Computed values

LDA gives orthorhombic TiPd martensite a formation energy of -0.58 eV/atom.
r2SCAN+D3(BJ) predicts that Pt4TeS3Se4 [Cm] has a formation energy of -0.45 eV/atom.